First-principles data

andalusite (Al2SiO5), boron substitutional on silicon (BSi), in the growth that favours it most / r²SCAN with HSE06 band edges / formation energy with Fermi level at valence band top (charge +1) 1.50 eV / formation energy with Fermi level at valence band top (charge 0) 1.51 eV / formation energy with Fermi level at valence band top (charge -1) 3.75 eV